Calculated properties

Q: What does r2SCAN meta-GGA give for barium niobium oxide (BaNb7O9) (P4/mmm, tetragonal)?
A: The magnetic moment is 0.00 μB per formula unit.

Q: What does r2SCAN+rVV10 give for bismuth telluride (Bi2Te3) (P2_1/m, monoclinic)?
A: The net magnetic moment is 0.00 μB/formula unit.

Task: estimate the r2SCAN meta-GGA result for NaScSiO4 (Pnma, orthorhombic).
Answer: total spin moment per formula unit 0.00 μB

Q: What does r2SCAN meta-GGA give for hafnium vanadium oxide (HfVO4) (I4_1md, tetragonal)?
A: The magnetic moment per formula unit is 1.00 μB.